DFT results

Within r2SCAN, SnMo2O6 (No. 4) is found to have a largest site-resolved magnetic moment of 0.62 μ_B and a μ_0M_s of 0.00 T.

Within r2SCAN, LaAuRuO4 (No. 55) is found to have a largest site-resolved magnetic moment of 0.89 μ_B, a μ_0M_s of 0.00 T and an energy gain of the FM state over the most stable alternative spin configuration of -61 meV per magnetic atom.

CuRu2O6 (Immm) was studied in r2SCAN+U, where its largest site-resolved magnetic moment equals 1.11 μ_B and its μ_0M_s equals 0.00 T.

Within r2SCAN, MnPt4 (No. 65) is found to have a largest site-resolved magnetic moment of 4.09 μ_B, a μ_0M_s of 0.77 T, an unsigned degree of spin polarisation at EF of 23 % and an energy gain of the FM state over the most stable alternative spin configuration of 11 meV per magnetic atom.